Computed values

r2SCANh run on KCu₇In₈S₁₆ (I-4) finished: cell volume (Z = 2) = 1419 Å³
PET-OMAD-S (machine-learned potential) run on CsBeSb (P-6m2) finished: unit cell volume = 92.04 Å³, number of formula units Z = 1
hybrid DFT (HSE06) run on Cd₂SrWO₆ (C2/m) finished: volume of the conventional unit cell (Z = 2) = 277.0 Å³, volume per atom = 13.85 Å³
DFT-PBE run on In₃Ti₂AlO₉ (P-3m1) finished: unit cell volume = 173.8 Å³, number of atoms in the cell = 15, volume per atom = 11.58 Å³
DFT (r2SCAN) run on Au2GeSe3 (Cc) finished: cell volume = 620.7 Å³, number of atoms in the cell = 24, volume per atom = 25.86 Å³
SevenNet-0 (machine-learned potential) run on SrFe₂ZrO₆ (P4/mmm) finished: cell volume V (10 atoms) = 116.4 Å³
PET-OMAD-S (machine-learned potential) run on MoPd₂Ir (Cmcm) finished: volume of the unit cell = 231.5 Å³, number of formula units Z = 4
HSE06+D3 run on ordered Cd₀.₆Zn₀.₄Te₀.₂Se₀.₈ (Imm2) finished: conventional cell volume (20 atoms) = 526.0 Å³, volume per atom = 26.30 Å³
HISS run on NbCoNiSi₂ (F222) (remark: doubtful) finished: volume of the conventional unit cell = 255.3 Å³, number of atoms in the cell = 20
DFT-PBEsol run on NbP (I4₁md) finished: unit cell volume = 124.4 Å³, number of formula units Z = 4
SevenNet-0 (machine-learned potential) run on NbMoCo₆ (P-6m2) finished: volume of the conventional unit cell (Z = 1) = 94.80 Å³
DFT-PBEsol run on Pd₄Co₅Ni (P-6m2) finished: cell volume (Z = 1) = 122.8 Å³, volume per atom = 12.28 Å³
DFT-PBEsol run on CdHg₄S₅ (I-4m2) finished: conventional cell volume = 504.6 Å³, number of formula units Z = 2, volume per atom = 25.23 Å³
DFT (r2SCAN) run on Ca2Ga3Al (Cm) finished: unit cell volume = 255.4 Å³, number of atoms in the cell = 12, volume per atom = 21.28 Å³
PET-OMAD-S (machine-learned potential) run on ZnMgSe₂ (P1) finished: volume of the conventional unit cell = 387.9 Å³, number of formula units Z = 4
PET-OMAD-S (machine-learned potential) run on gray antimony (Sb) finished: unit cell volume (hexagonal axes, 6 atoms) = 178.6 Å³